DFT results

Crystal	Symmetry	Case	Theory	Remark	Formation energy [eV]
Pd3Se2	R32	neutral Se vacancy, 45-atom cell, Pd-rich	HSE06	doubtful: it includes the strain energy of another functional's geometry	1.58
Zr4NbCN4	R3m	neutral N vacancy (site 1 of 4), 30-atom cell, from the pure elements	r2SCAN	-	3.44
tetragonal Zr₂TiSn	P4/mmm	neutral antisite Ti on the Sn sublattice (Ti_Sn), 32-atom supercell, referenced to the pure elements	HSE06	doubtful: it includes the strain energy of another functional's geometry	1.53
monoclinic NaCaPd₂Si	C2	neutral Ca vacancy (V_Ca), Ca-rich conditions	r2SCAN	-	2.73
infinite-layer SrCuO₂	P4/mmm	neutral Cu vacancy (V_Cu), Cu-rich conditions	r2SCAN	-	1.61
Ga5N4As	R3m	neutral O interstitial, 30-atom cell, from the pure elements	PBEsol	doubtful: a reported test of magnetic order or of stability may not show what is said of it	-2.00
orthorhombic CaAuIn	Pnma	neutral Au vacancy (V_Au), Au-rich conditions	r2SCAN	-	1.75
triclinic Sn₃Ge₃Se₅Te	P1	neutral antisite Sn on the Ge sublattice (Sn_Ge) (next to 6 Se), 36-atom supercell, referenced to the pure elements	r2SCAN+rVV10	doubtful: it includes the strain energy of another functional's geometry	-0.56